First-principles data

When interstitial Ba (Ba_{i}) diffusion in pabstite (BaSnSi3O9) (ion charge: 2, path: the easiest) is calculated with HSE06 on a learned potential's paths, the activation barrier for hopping is 2.81 eV.

We ran r2SCAN+U and HSE06 on Cr$_{2}$CuAgO$_{4}$ (P$\bar{6}$m2) and found that its largest thickness-shear coupling k² is 0.0 %, its thin-film piezo coefficient e31f (max.) is 0.00 C m⁻² and its maximum thin-film energy harvesting figure of merit is 0 GPa.